{"formula": "Sr3N2", "sg": "Ia-3, #206", "xc": "r2SCAN shifted to the HSE06 gap", "direct contribution to the absorption coefficient at 589 nm [per μm]": 3.2, "theoretical maximum power conversion efficiency of a 0.5 μm thick solar cell from direct absorption [%]": 12.4}
{"formula": "CeNH", "sg": "F-43m", "xc": "r2SCAN shifted to the HSE06 gap", "direct contribution to the absorption coefficient at 589 nm [per μm]": 0.00, "theoretical maximum power conversion efficiency of a 0.5 μm thick solar cell from direct absorption [%]": 8.3}
{"formula": "half-Heusler GaPtTa", "xc": "r2SCAN shifted to the HSE06 gap", "direct contribution to the absorption coefficient at 589 nm [per μm]": 14, "theoretical maximum power conversion efficiency of a 0.5 μm thick solar cell from direct absorption [%]": 29.5}
{"formula": "AlFe2O4", "sg": "I-4m2, #119", "xc": "r2SCAN+U shifted to the HSE06 gap", "direct contribution to the absorption coefficient at 589 nm [per μm]": 1.7, "theoretical maximum power conversion efficiency of a 0.5 μm thick solar cell from direct absorption [%]": 12.7}
{"formula": "Ta4Cu3AgO12", "sg": "Im-3, #204", "xc": "r2SCAN shifted to the HSE06 gap", "direct contribution to the absorption coefficient at 589 nm [per μm]": 19, "theoretical maximum power conversion efficiency of a 0.5 μm thick solar cell from direct absorption [%]": 30.8}
{"formula": "K2RbAs", "sg": "Fm-3m, #225", "xc": "r2SCAN+rVV10 shifted to the HSE06 gap", "direct contribution to the absorption coefficient at 589 nm [per μm]": 6.4, "theoretical maximum power conversion efficiency of a 0.5 μm thick solar cell from direct absorption [%]": 30.6}
{"formula": "MgBa2PoO6", "sg": "Fm-3m, #225", "xc": "r2SCAN shifted to the HSE06 gap", "direct contribution to the absorption coefficient at 589 nm [per μm]": 0.00, "theoretical maximum power conversion efficiency of a 0.5 μm thick solar cell from direct absorption [%]": 9.6}
{"formula": "Ba6CmO8", "sg": "Fm-3m", "xc": "r2SCAN shifted to the HSE06 gap", "direct contribution to the absorption coefficient at 589 nm [per μm]": 0.00, "theoretical maximum power conversion efficiency of a 0.5 μm thick solar cell from direct absorption [%]": 20.5}
{"formula": "Al6Sr4PoO12", "sg": "I-43m, #217", "xc": "r2SCAN shifted to the HSE06 gap+SOC", "direct contribution to the absorption coefficient at 589 nm [per μm]": 0.00, "theoretical maximum power conversion efficiency of a 0.5 μm thick solar cell from direct absorption [%]": 7.6}
{"formula": "PbNiZr", "sg": "F-43m, #216", "xc": "r2SCAN shifted to the HSE06 gap", "direct contribution to the absorption coefficient at 589 nm [per μm]": 46, "theoretical maximum power conversion efficiency of a 0.5 μm thick solar cell from direct absorption [%]": 5.1}